Computed values

Task: estimate the r²SCAN result for Mn2RuRh (P4/mmm).
Answer: number of electrons in occupied 3d states per Mn atom 5.5, DOS-weighted average of E − E$_{F}$ over occupied Mn 3d states -2.80 eV, number of electrons in occupied 4d states per Ru atom 7.4, DOS-weighted average of E − E$_{F}$ over occupied Ru 4d states -2.74 eV, number of electrons in occupied 4d states per Rh atom 8.4 and DOS-weighted average of E − E$_{F}$ over occupied Rh 4d states -2.75 eV

Task: estimate the r²SCAN result for cubic IrPTe (No. 198).
Answer: number of electrons in occupied 5d states per Ir atom 8.0, barycentre of the filled part of the Ir 5d band referenced to the valence band edge E$_{v}$ -2.86 eV, number of electrons in occupied 3p states per P atom 3.5, barycentre of the filled part of the P 3p band referenced to the valence band edge E$_{v}$ -3.75 eV, number of electrons in occupied 5s states per Te atom 1.8 and barycentre of the filled part of the Te 5s band referenced to the valence band edge E$_{v}$ -11.88 eV